{"formula": "Lu₂WO₆", "sg": "P2/c, no. 13", "xc": "r²SCAN", "field gradient Vzz (W) [×10²¹ V/m²]": -27.3, "field gradient's asymmetry (W)": 0.33}
{"formula": "MgFeAlO4", "sg": "P4122", "xc": "r2SCAN+U", "field gradient Vzz (Mg) [×10²¹ V/m²]": 0.52, "field gradient's asymmetry (Mg)": 0.24, "quadrupole coupling size (Mg) [MHz]": 2.50, "highest NQR line (Mg) [MHz]": 0.741, "field gradient Vzz (Fe) [×10²¹ V/m²]": 1.99, "field gradient's asymmetry (Fe)": 0.29}
{"formula": "VRhAu", "sg": "Cmcm, no. 63", "xc": "r²SCAN", "field gradient Vzz (V) [×10²¹ V/m²]": -2.74, "field gradient's asymmetry (V)": 0.04, "quadrupole coupling size (V) [MHz]": 3.45, "highest NQR line (V) [MHz]": 0.739, "field gradient Vzz (Rh) [×10²¹ V/m²]": 6.33, "field gradient's asymmetry (Rh)": 0.39}
{"formula": "Sc₅Fe₂Cu", "sg": "I4/mcm, no. 140", "xc": "r²SCAN", "field gradient Vzz (Fe) [×10²¹ V/m²]": -2.82, "field gradient's asymmetry (Fe)": 0.49, "field gradient Vzz (Cu) [×10²¹ V/m²]": 0.70, "field gradient's asymmetry (Cu)": 0.00, "quadrupole coupling size (Cu) [MHz]": 3.74, "highest NQR line (Cu) [MHz]": 1.87}
{"formula": "LaCo₃Zn₂", "sg": "P6/mmm, no. 191", "xc": "r²SCAN", "field gradient Vzz (La) [×10²¹ V/m²]": -3.19, "field gradient's asymmetry (La)": 0.00, "quadrupole coupling size (La) [MHz]": 15.9, "highest NQR line (La) [MHz]": 3.40, "field gradient Vzz (Co) [×10²¹ V/m²]": -2.00, "field gradient's asymmetry (Co)": 0.30}
{"formula": "Li3V2F8", "sg": "P21/c", "xc": "r2SCAN+U", "field gradient Vzz (V) [×10²¹ V/m²]": -4.50, "field gradient's asymmetry (V)": 0.83, "quadrupole coupling size (V) [MHz]": 5.65, "highest NQR line (V) [MHz]": 1.12}
{"formula": "YAgSn", "sg": "P63mc", "xc": "r²SCAN", "field gradient Vzz (Y) [×10²¹ V/m²]": -1.65, "field gradient's asymmetry (Y)": 0.00, "field gradient Vzz (Ag) [×10²¹ V/m²]": 1.81, "field gradient's asymmetry (Ag)": 0.00, "field gradient Vzz (Sn) [×10²¹ V/m²]": 6.01, "field gradient's asymmetry (Sn)": 0.00}
{"formula": "RbVOF₄", "sg": "P2₁/c, no. 14", "xc": "r²SCAN", "field gradient Vzz (Rb) [×10²¹ V/m²]": -1.84, "field gradient's asymmetry (Rb)": 0.25, "quadrupole coupling size (Rb) [MHz]": 5.94, "highest NQR line (Rb) [MHz]": 3.00, "field gradient Vzz (V) [×10²¹ V/m²]": 1.37, "field gradient's asymmetry (V)": 0.94}